AgTeO$_{4}$ (P2$_{1}$/c); r²SCAN; energy above the ground-state hull 0.0 meV atom⁻¹; cohesive energy 3.47 eV atom⁻¹; D$_{calc}$ 6.97 g/cm^3; formation energy with SOC -0.714 eV atom⁻¹
Na$_{3}$NpZr$_{2}$N$_{6}$ (C2/m); r²SCAN; energy above the ground-state hull 28 meV atom⁻¹; cohesive energy 5.16 eV atom⁻¹; D$_{calc}$ 5.93 g/cm^3; formation energy with SOC -1.216 eV atom⁻¹
Cs$_{2}$TiNb$_{6}$O$_{18}$ (P$\bar{3}$m1); r²SCAN; energy above the ground-state hull 0.0 meV atom⁻¹; cohesive energy 6.48 eV atom⁻¹; D$_{calc}$ 4.73 g/cm^3; vs experiment: density = 4.78 g/cm³ (powder)
Na$_{2}$TcBr$_{6}$ (P2$_{1}$/c); r2SCAN+rVV10; energy above the ground-state hull 0.0 meV atom⁻¹; cohesive energy 3.11 eV atom⁻¹; D$_{calc}$ 4.24 g/cm^3
Rb3PbMg2F9 (P-3m1); r²SCAN; energy above the ground-state hull 22 meV atom⁻¹; cohesive energy 4.33 eV atom⁻¹; D$_{calc}$ 4.81 g/cm^3; formation energy with SOC -3.218 eV atom⁻¹
Ag5BiF8 (I-4); r²SCAN; energy above the ground-state hull 1 meV atom⁻¹; cohesive energy 3.27 eV atom⁻¹; D$_{calc}$ 7.62 g/cm^3; formation energy with SOC -1.530 eV atom⁻¹
C$_{10}$H$_{13}$NO$_{6}$ (P1); r2SCAN+rVV10; energy above the ground-state hull 175 meV atom⁻¹; cohesive energy 4.81 eV atom⁻¹; D$_{calc}$ 1.56 g/cm^3
LaZn$_{3}$P$_{3}$ (Pnma); r²SCAN; energy above the ground-state hull 0.0 meV atom⁻¹; cohesive energy 3.40 eV atom⁻¹; D$_{calc}$ 5.20 g/cm^3
junitoite (CaZn$_{2}$Si$_{2}$O$_{7}$·H$_{2}$O); r²SCAN; energy above the ground-state hull 2 meV atom⁻¹; cohesive energy 5.14 eV atom⁻¹; D$_{calc}$ 3.53 g/cm^3; vs experiment: CaZn2Si2O7(H2O) (junitoite): density = 3.5 g/cm³ (specific gravity of mineral)
LaBi$_{3}$O$_{4}$I$_{4}$ (Amm2); r2SCAN+rVV10; energy above the ground-state hull 5 meV atom⁻¹; cohesive energy 4.02 eV atom⁻¹; D$_{calc}$ 7.40 g/cm^3; formation energy with SOC -1.476 eV atom⁻¹
Ca2CeZrAs4 (P2/m); r²SCAN; energy above the ground-state hull 13 meV atom⁻¹; cohesive energy 4.62 eV atom⁻¹; D$_{calc}$ 5.11 g/cm^3
Na$_{2}$PuCl$_{5}$ (Cmcm); r2SCAN+U; energy above the ground-state hull 50 meV atom⁻¹; D$_{calc}$ 3.09 g/cm^3
Tl$_{2}$CdNp$_{3}$O$_{12}$ (C2/m); r2SCAN+U; energy above the ground-state hull 125 meV atom⁻¹; D$_{calc}$ 7.00 g/cm^3
CuC$_{2}$O$_{4}$·3H$_{2}$O (Pcca); r2SCAN+rVV10; energy above the ground-state hull 60 meV atom⁻¹; cohesive energy 4.40 eV atom⁻¹; D$_{calc}$ 2.21 g/cm^3
LaGdCu$_{2}$O$_{4}$ (P$\bar{3}$m1); r²SCAN; energy above the ground-state hull 39 meV atom⁻¹; cohesive energy 5.87 eV atom⁻¹; D$_{calc}$ 5.93 g/cm^3